Calculated properties

| Formula | Symmetry | System | Method | Result |
|---|---|---|---|---|
| ZnBeTe2 | P-4m2 | - | hybrid DFT (HSE06) | formation energy from the elements -0.53 eV/atom |
| monoclinic Si2GeC3 | Cm, #8 | -1.6% biaxial strain in the (100) plane | DFT (r2SCAN) | longest Ge–X distance (X = first-shell neighbor) 1.977 Å; strain perpendicular to the (100) plane 0.311 % |